Calculated properties

hybrid DFT (HSE06) run on pyrargyrite (Ag3SbS3) [R3c] finished: volume of the unit cell (hexagonal axes, Z = 6) = 994.6 Å³, volume per atom = 23.68 Å³